[r2SCAN meta-GGA] Zr4Fe4Si7 (space group I4/mmm): hull distance = 0.0 meV/atom, DOS at the Fermi level = 0.38 per eV per atom, bare electronic specific heat coefficient γ = 13.3 mJ/(mol K²), density = 6.06 g cm⁻³
[r2SCAN meta-GGA] Sc8Ag2Sn (space group C2/m): hull distance = 53 meV/atom, cohesive energy (E_coh) = 3.99 eV atom⁻¹, DOS at the Fermi level = 0.62 per eV per atom, bare electronic specific heat coefficient γ = 16.1 mJ/(mol K²), density = 4.64 g cm⁻³, ΔHf (incl. SOC) = -0.240 eV atom⁻¹
[r2SCAN meta-GGA] CaLaRu2Sn2 (space group P4mm): hull distance = 47 meV/atom, cohesive energy (E_coh) = 4.72 eV atom⁻¹, DOS at the Fermi level = 0.59 per eV per atom, bare electronic specific heat coefficient γ = 8.34 mJ/(mol K²), density = 6.98 g cm⁻³, ΔHf (incl. SOC) = -0.531 eV atom⁻¹
[r2SCAN meta-GGA] ZnIn5Ga4 (space group C2/m): hull distance = 91 meV/atom, cohesive energy (E_coh) = 2.39 eV atom⁻¹, DOS at the Fermi level = 0.38 per eV per atom, bare electronic specific heat coefficient γ = 9.1 mJ/(mol K²), density = 6.88 g cm⁻³
[r2SCAN meta-GGA] Ca2Ru2C3 (space group P21/c): hull distance = 105 meV/atom, cohesive energy (E_coh) = 5.75 eV atom⁻¹, DOS at the Fermi level = 0.31 per eV per atom, bare electronic specific heat coefficient γ = 5.11 mJ/(mol K²), density = 5.28 g cm⁻³
[r2SCAN meta-GGA] CaMo6Se4S4 (space group P1): hull distance = 0.0 meV/atom, cohesive energy (E_coh) = 4.79 eV atom⁻¹, DOS at the Fermi level = 0.28 per eV per atom, bare electronic specific heat coefficient γ = 9.9 mJ/(mol K²), density = 5.85 g cm⁻³
[r2SCAN meta-GGA] Sr2ScPd4Ga3 (space group P-4m2): hull distance = 35 meV/atom, cohesive energy (E_coh) = 4.02 eV atom⁻¹, DOS at the Fermi level = 0.61 per eV per atom, bare electronic specific heat coefficient γ = 14.5 mJ/(mol K²), density = 6.90 g cm⁻³
[r2SCAN meta-GGA] K3CaIr2O9 (space group P63/mmc): hull distance = 0.0 meV/atom, cohesive energy (E_coh) = 4.46 eV atom⁻¹, DOS at the Fermi level = 0.36 per eV per atom, bare electronic specific heat coefficient γ = 12.8 mJ/(mol K²), density = 5.10 g cm⁻³, ΔHf (incl. SOC) = -1.509 eV atom⁻¹
[r2SCAN meta-GGA] ZrPo (space group P63/mmc): hull distance = 212 meV/atom, cohesive energy (E_coh) = 4.44 eV atom⁻¹, DOS at the Fermi level = 0.33 per eV per atom, bare electronic specific heat coefficient γ = 1.58 mJ/(mol K²), density = 9.53 g cm⁻³, ΔHf (incl. SOC) = -0.389 eV atom⁻¹
[r2SCAN meta-GGA] LiGeS (space group P-3m1): hull distance = 57 meV/atom, cohesive energy (E_coh) = 3.66 eV atom⁻¹, DOS at the Fermi level = 0.004 per eV per atom, bare electronic specific heat coefficient γ = 0.024 mJ/(mol K²), density = 3.06 g cm⁻³
[r2SCAN meta-GGA] SrCuAgSi2 (space group I-4m2): hull distance = 49 meV/atom, cohesive energy (E_coh) = 3.89 eV atom⁻¹, DOS at the Fermi level = 0.31 per eV per atom, bare electronic specific heat coefficient γ = 3.60 mJ/(mol K²), density = 5.58 g cm⁻³
[r²SCAN+rVV10] CsMnZrS3 (space group Cmcm): hull distance = 16 meV/atom, cohesive energy (E_coh) = 4.84 eV atom⁻¹, DOS at the Fermi level = 0.22 per eV per atom, bare electronic specific heat coefficient γ = 3.12 mJ/(mol K²), density = 4.23 g cm⁻³
[r2SCAN meta-GGA] Ca8Pt2Ag (space group Cm): hull distance = 63 meV/atom, cohesive energy (E_coh) = 3.28 eV atom⁻¹, DOS at the Fermi level = 0.72 per eV per atom, bare electronic specific heat coefficient γ = 18.7 mJ/(mol K²), density = 4.01 g cm⁻³, ΔHf (incl. SOC) = -0.455 eV atom⁻¹
[r2SCAN meta-GGA] Zr6MnBi2 (space group P-62m): hull distance = 0.0 meV/atom, cohesive energy (E_coh) = 5.00 eV atom⁻¹, DOS at the Fermi level = 0.55 per eV per atom, bare electronic specific heat coefficient γ = 11.70 mJ/(mol K²), density = 8.30 g cm⁻³, ΔHf (incl. SOC) = -0.322 eV atom⁻¹
[r²SCAN+rVV10] Ag4CuCl8 (space group C2/m): hull distance = 48 meV/atom, cohesive energy (E_coh) = 2.73 eV atom⁻¹, DOS at the Fermi level = 0.45 per eV per atom, bare electronic specific heat coefficient γ = 13.9 mJ/(mol K²), density = 4.41 g cm⁻³
[r2SCAN meta-GGA] Zr3RhCu2 (space group Cmmm): hull distance = 57 meV/atom, cohesive energy (E_coh) = 5.40 eV atom⁻¹, DOS at the Fermi level = 0.91 per eV per atom, bare electronic specific heat coefficient γ = 12.84 mJ/(mol K²), density = 8.01 g cm⁻³
[r2SCAN meta-GGA] Ba2Au2In (space group P4/mbm): hull distance = 46 meV/atom, cohesive energy (E_coh) = 3.37 eV atom⁻¹, DOS at the Fermi level = 0.67 per eV per atom, bare electronic specific heat coefficient γ = 7.85 mJ/(mol K²), density = 8.25 g cm⁻³, ΔHf (incl. SOC) = -0.701 eV atom⁻¹
[r2SCAN meta-GGA] CaBe2Ge2-type GdIr2Si2: hull distance = 32 meV/atom, cohesive energy (E_coh) = 6.64 eV atom⁻¹, DOS at the Fermi level = 0.41 per eV per atom, bare electronic specific heat coefficient γ = 4.85 mJ/(mol K²), density = 11.87 g cm⁻³, ΔHf (incl. SOC) = -1.112 eV atom⁻¹
[r2SCAN meta-GGA] YRuRhSi2 (space group I-4m2): hull distance = 0.0 meV/atom, cohesive energy (E_coh) = 6.15 eV atom⁻¹, DOS at the Fermi level = 0.32 per eV per atom, bare electronic specific heat coefficient γ = 3.75 mJ/(mol K²), density = 7.07 g cm⁻³
[r²SCAN+U+rVV10] Cs3Ag2NiCl9 (space group P-3m1): hull distance = 40 meV/atom, DOS at the Fermi level = 0.27 per eV per atom, bare electronic specific heat coefficient γ = 9.4 mJ/(mol K²), density = 4.28 g cm⁻³
[r2SCAN meta-GGA] MgZr2In2 (space group P4/mbm): hull distance = 114 meV/atom, cohesive energy (E_coh) = 3.83 eV atom⁻¹, DOS at the Fermi level = 0.43 per eV per atom, bare electronic specific heat coefficient γ = 5.05 mJ/(mol K²), density = 6.36 g cm⁻³
[r2SCAN meta-GGA] CoCr4Te8 (space group P-3m1): hull distance = 38 meV/atom, cohesive energy (E_coh) = 3.19 eV atom⁻¹, DOS at the Fermi level = 0.33 per eV per atom, bare electronic specific heat coefficient γ = 10.0 mJ/(mol K²), density = 6.54 g cm⁻³, ΔHf (incl. SOC) = -0.352 eV atom⁻¹
[r2SCAN meta-GGA] Zn3Al4 (space group P6/mmm): hull distance = 104 meV/atom, cohesive energy (E_coh) = 2.58 eV atom⁻¹, DOS at the Fermi level = 0.34 per eV per atom, bare electronic specific heat coefficient γ = 5.60 mJ/(mol K²), density = 4.61 g cm⁻³
[r2SCAN meta-GGA] Mo3As7 (space group Im-3m): hull distance = 82 meV/atom, cohesive energy (E_coh) = 3.86 eV atom⁻¹, DOS at the Fermi level = 0.56 per eV per atom, bare electronic specific heat coefficient γ = 13.1 mJ/(mol K²), density = 7.71 g cm⁻³